First-principles data

ZrAg2 (I4/mmm), (110) surface, ending in ZrAg2 over ZrAg2; DFT-r2SCAN; surface energy σ 1.35 J m⁻²
Cu2HgTiSe4 (P-42m), (112) surface; DFT-r2SCAN (remark: may be polar); surface energy σ 0.50 J m⁻²
Ba3Ta2O8 (R-3m), (11-23) slab; DFT-r2SCAN; surface energy σ 0.64 J m⁻²
L12 lanthanum tristannide, (111) slab; DFT-r2SCAN; surface energy σ 0.51 J m⁻²
LiNiGa (P-3m1), (10-10) slab, no spin; DFT-r2SCAN; surface energy σ 1.02 J m⁻²
LaCeNiCu2 (Cmcm), (111) surface; DFT-PBEsol; surface energy σ 1.11 J m⁻²
SrAl2As2O7 (R32), (01-12) slab; DFT-r2SCAN; surface energy σ 0.96 J m⁻²
Zn5Te4S (Imm2), (100) surface, ending in Zn5Te4S over Zn5Te4S; r²SCAN+rVV10; surface energy σ 0.43 J m⁻²
Li4Cu6Mg2As4S13 (I-42m), (110) slab; DFT-r2SCAN; surface energy σ 0.50 J m⁻²
KBaAg2Te4 (I4mm), (112) surface; r²SCAN+rVV10; surface energy σ 0.50 J m⁻²
Te2Se4 (P-1), (02-1) surface; r²SCAN+rVV10; surface energy σ 0.23 J m⁻²
AgSn2Sb3 (Cc), (20-1) surface; r²SCAN+rVV10; surface energy σ 0.61 J m⁻²
ZrNbC2 (P63/mmc), (10-13) slab; DFT-r2SCAN; surface energy σ 2.48 J m⁻²
NbMnCo4 (F-43m), (211) slab; DFT-r2SCAN; surface energy σ 2.66 J m⁻²
P4O6 (P21/m), (001) surface; r²SCAN+rVV10; surface energy σ 0.17 J m⁻²
Hf (hafnium) (P6/mmm), (10-12) slab; DFT-r2SCAN; surface energy σ 2.16 J m⁻²
Ca5Al2Si3O14 (C2/c), (010) surface, ending in 2 O (out of 8 O) over 6 O (out of 8 O) and Ca; DFT-r2SCAN; surface energy σ 1.19 J m⁻²
Fe6Ga (R-3m), (02-27) slab; DFT-r2SCAN; surface energy σ 2.32 J m⁻²
MoZn4In7Sn4Sb15Br (P1), (100) surface; DFT-r2SCAN; surface energy σ 0.44 J m⁻²
Ni2CuGe3 (P63/mcm), (11-21) slab; DFT-r2SCAN; surface energy σ 1.10 J m⁻²
Fe5Al4Si (P4/mmm), (001) slab; DFT-r2SCAN; surface energy σ 2.37 J m⁻²
Nb5Re3 (Im-3m), (110) slab; DFT-r2SCAN; surface energy σ 2.95 J m⁻²
ScTi5N4 (Fddd), (130) slab; DFT-PBEsol; surface energy σ 1.80 J m⁻²
CaLaCoNbO6 (Pc), (010) surface; DFT-r2SCAN; surface energy σ 1.10 J m⁻²